Simulation summary

CsFe4Te4 (Pmmm, No. 47)
functional: DFT (r2SCAN)
unit-cell volume: 573.5 Å³
number of formula units Z: 2

SrCaNi4F12 (C2/m)
functional: TM
unit cell volume: 476.6 Å³
number of formula units Z: 2
volume per atom: 13.24 Å³